{"compound": "Mn₃Fe₂Se₆", "space_group": "Pmm2", "method": "r²SCAN", "total magnetic moment [μB/formula unit]": 0.00}
{"compound": "Fe4O5", "space_group": "Cmcm", "method": "HSE", "remark": "other calculations of this phase find no net moment", "total magnetic moment [μB/formula unit]": 14.00}
{"compound": "Re₂Al", "space_group": "I4/mmm", "method": "GGA-PBE", "total magnetic moment [μB/formula unit]": 0.00}
{"compound": "TlFeO₃", "space_group": "P6₃/mmc", "method": "r²SCAN+rVV10", "total magnetic moment [μB/formula unit]": 0.00}
{"compound": "TiNb₂Al", "space_group": "F4̄3m", "method": "r²SCAN", "total magnetic moment [μB/formula unit]": 0.00}
{"compound": "Li₂PuCl₆", "space_group": "P4₂/mnm", "method": "r²SCAN", "total magnetic moment [μB/formula unit]": 4.00}
{"compound": "SmCuO2", "space_group": "R-3m", "method": "r²SCAN", "remark": "other calculations of this phase find no net moment", "total magnetic moment [μB/formula unit]": 5.0}
{"compound": "NaLiAs₂S₄", "space_group": "P1", "method": "r²SCAN", "total magnetic moment [μB/formula unit]": 0.00}
{"compound": "CoPt", "space_group": "Pm-3m", "method": "GGA-PBE", "remark": "another spin order may be lower", "total magnetic moment [μB/formula unit]": 2.32}
{"compound": "NaMg₅Cr₄Si₅O₂₀(AsO₄)", "space_group": "I4̄c2", "method": "r²SCAN+U", "total magnetic moment [μB/formula unit]": 0.00}
{"compound": "CuCrTiS4", "space_group": "Imma", "method": "r²SCAN", "total magnetic moment [μB/formula unit]": 0.00}
{"compound": "In₂Ti₂O₇", "space_group": "Fd3̄m", "method": "HSE", "total magnetic moment [μB/formula unit]": 0.00}
{"compound": "AgCrP₂Se₆", "space_group": "C2", "method": "GGA-PBE", "total magnetic moment [μB/formula unit]": 3.0}
{"compound": "Cs2LuCuBr6", "space_group": "Fm-3m", "method": "r²SCAN", "total magnetic moment [μB/formula unit]": 0.00}
{"compound": "ZnIn2TiO6", "space_group": "R3", "method": "r²SCAN+rVV10", "total magnetic moment [μB/formula unit]": 0.00}
{"compound": "NaLuF₄", "space_group": "Pnma", "method": "r²SCAN", "total magnetic moment [μB/formula unit]": 0.00}
{"compound": "Co2Fe4Ni3", "space_group": "C2/m", "method": "GGA-PBEsol", "remark": "another spin order may be lower", "total magnetic moment [μB/formula unit]": 14.88}
{"compound": "Y₄Pt₃Ge₄", "space_group": "C2/m", "method": "r²SCAN", "total magnetic moment [μB/formula unit]": 0.00}
{"compound": "Tb₂MgGe₂", "space_group": "P4/mbm", "method": "r²SCAN", "remark": "4f moments left out", "total magnetic moment [μB/formula unit]": 0.00}
{"compound": "CaPbTe₂", "space_group": "P4/mmm", "method": "r²SCAN+rVV10", "total magnetic moment [μB/formula unit]": 0.00}
{"compound": "PrAg2In", "space_group": "Fm-3m", "method": "GGA-PBEsol", "remark": "not the ground state", "total magnetic moment [μB/formula unit]": 2.17}
{"compound": "CsAsS2", "space_group": "C2/m", "method": "HSE", "total magnetic moment [μB/formula unit]": 0.00}
{"compound": "AgFeIr₂", "space_group": "Fm3̄m", "method": "LDA", "remark": "another spin order may be lower", "total magnetic moment [μB/formula unit]": 3.37}
{"compound": "GdPb₃", "space_group": "R3̄m", "method": "r²SCAN", "remark": "another spin order may be lower", "total magnetic moment [μB/formula unit]": 7.16}
{"compound": "AgSbSeS", "space_group": "Pnma", "method": "r²SCAN+D4", "total magnetic moment [μB/formula unit]": 0.00}
{"compound": "CaHf₂SeS₃", "space_group": "Pm", "method": "r²SCAN", "total magnetic moment [μB/formula unit]": 0.00}
{"compound": "NaSrSb", "space_group": "P-62m", "method": "r²SCAN", "total magnetic moment [μB/formula unit]": 0.00}
{"compound": "Ca₂LaBiO₆", "space_group": "Pc", "method": "GGA-PBE", "total magnetic moment [μB/formula unit]": 0.00}
{"compound": "CsSrF₃", "space_group": "Pm3̄m", "method": "r²SCAN", "total magnetic moment [μB/formula unit]": 0.00}
{"compound": "cubic ZnS", "method": "r²SCAN+rVV10", "total magnetic moment [μB/formula unit]": 0.00}
{"compound": "Ta₂MnVPt₄", "space_group": "Cmmm", "method": "OFR2", "remark": "doubtful; another spin order may be lower", "total magnetic moment [μB/formula unit]": 1.66}
{"compound": "Y3SbTe2", "space_group": "I4/mmm", "method": "r²SCAN+rVV10", "total magnetic moment [μB/formula unit]": 0.00}